| Crystal | Symmetry | Case | Theory | Remark | Result |
|---|---|---|---|---|---|
| Fe-Pd-Pt-Ni compound FePd<sub>2</sub>PtNi<sub>4</sub> | #47 | at the lattice parameters of FeCo<sub>2</sub>PtNi<sub>4</sub> | hybrid DFT (HSE06) | - | magnetization M 0.98 μB per atom |
| iridium triiodide | #12 | - | r²SCAN+rVV10 | - | mean Bader basin volume V<sub>Bader</sub> of Ir 18.4 Å3; mean Bader basin volume V<sub>Bader</sub> of I 37.6 Å3 |
| AmOI | - | sheet | rev-vdW-DF2+U+SOC | - | ionization energy 6.08 eV |
| In<sub>3</sub>NAsSb | #156 | uniaxial strain ∥ [1-100]: -0.5% | DFT (r2SCAN) | doubtful | intraband plasma frequency ω<sub>p</sub> (isotropic average) 2.030 eV |
| HgGa<sub>4</sub>As<sub>4</sub>S | #160 | at a temperature of 600 K | DFT (r2SCAN) | - | median v<sub>g</sub> (heat carriers, lowest-κ direction) 1.3 km/s; median relaxation time τ of the heat carriers in the most thermally resistive direction 6.9 ps |
| Sc-Pd-Au compound Sc<sub>2</sub>PdAu | #123 | neutral antisite Sc on the Au sublattice, relative to the pure elements, supercell of 32 atoms | PET-OMat-S (machine-learned potential) | - | formation enthalpy 2.05 eV |
| Hf2ZrRu3 | P-3m1 | - | DFT (r2SCAN) | - | mean Bader charge on hafnium atoms 1.56 e; mean Bader charge on zirconium atoms 1.58 e; mean Bader charge on ruthenium atoms -1.57 e |
| K<sub>2</sub>LaNb<sub>5</sub>O<sub>15</sub> (potassium lanthanum niobium oxide) | #127 | -3.6% (001) biaxial strain | DFT (PBEsol) | - | hole eff. mass (directional harmonic avg.) 3.337 m_e; ΔE vs. the undeformed cell 39.64 meV per atom; avg. in-plane stress (+ = tension) -13.62 GPa |
| EuIr<sub>4</sub>In<sub>2</sub>Ge<sub>4</sub> (europium iridium indium germanide) | #121 | - | DFT (r2SCAN) | - | ratio of bulk modulus to shear modulus 1.81; longitudinal elastic wave velocity (v<sub>l</sub>) 4.76 km/s; S-wave velocity V<sub>S</sub> 2.69 km/s; mean sound speed 2.99 km/s; Debye temperature T<sub>D</sub> 333 K; minimum lattice thermal conductivity κ<sub>min</sub> 0.79 W m-1 K-1 |
| Ca-Pd-Zn-Ga compound CaPd<sub>4</sub>Zn<sub>2</sub>Ga | #166 | - | DFT (r2SCAN) | - | PDOS(E<sub>F</sub>) of calcium 3d orbitals per eV per atom of Ca 0.33; PDOS(E<sub>F</sub>) of palladium 4d orbitals per eV per atom of Pd 0.23; PDOS(E<sub>F</sub>) of zinc 3d orbitals per eV per atom of Zn 0.010; PDOS(E<sub>F</sub>) of gallium 4s orbitals per eV per atom of Ga 0.15; PDOS(E<sub>F</sub>) of gallium 4p orbitals per eV per atom of Ga 0.53 |
| ErTmAg<sub>2</sub>Te<sub>4</sub> (erbium thulium silver telluride) | #35 | - | r²SCAN+rVV10 shifted to the HSE06 gap | - | refractive index in the long-wavelength limit 3.08; electronic dielectric constant 9.51; n(589 nm) 3.73; Δn (long-wavelength limit) 0.088; birefringence (λ = 589 nm) 0.051; direct-transition absorption onset at α = 1 × 10⁴ cm⁻¹ 1.95 eV |
| BiSnTe (bismuth tin telluride) | #164 | - | r²SCAN+rVV10 | - | density 7.36 g/cc; E<sub>compound</sub> − E<sub>competing</sub> phases 41 meV per atom; cohesion energy 2.99 eV/atom; total density of states (TDOS) at E<sub>F</sub> 0.04 per eV per atom |